compound; space group; method; result
ordered HgS0.25Te0.75; Amm2; PET-OMAD-S (machine-learned potential); "unit cell volume 515.2 Å³; number of atoms in the cell 16"
δ′-NbN; P63/mmc; LDA; "unit cell volume (4 atoms) 40.60 Å³; volume per atom 10.15 Å³"
CaZnIrO5; C2/c; r2SCAN; unit cell volume (Z = 4) 394.6 Å³
Hf2Nb3C4; C2/m; r2SCAN; unit cell volume (Z = 2) 232.6 Å³